Computed values

Na₂Ag₂HgCl₆ (No. 12) was studied in r²SCAN+rVV10, where its Vzz(Na) equals 0.113 ×10²¹ V/m², its η of the EFG at Na equals 0.25, its absolute value of the nuclear quadrupole coupling constant of sodium equals 0.284 MHz, its highest nuclear quadrupole resonance frequency of sodium equals 0.144 MHz, its Vzz(Ag) equals -3.44 ×10²¹ V/m² and its η of the EFG at Ag equals 0.19.